Calculated properties

Cr2Ni9Ga (space group P4/mmm)
functional: r²SCAN
DOS(EF): 1.01 per eV per atom